Computed values

We ran r2SCAN on CsTcH$_8$ (space group #9) and found that its unit-cell volume is 458.0 Å³, its number of formula units Z is 4 and its volume per atom is 11.45 Å³.